Simulation summary

With r2SCAN, we obtain for Cu2SrP4 (I4/mmm, tetragonal) an E above hull of 85 meV atom⁻¹, a cohesive energy Ec of 3.76 eV/atom, a density of states at the Fermi level of 0.25 per eV per atom, a Sommerfeld parameter γ from the bare DOS at EF of 4.20 mJ/(mol K²) and a density of 4.36 g/cm3.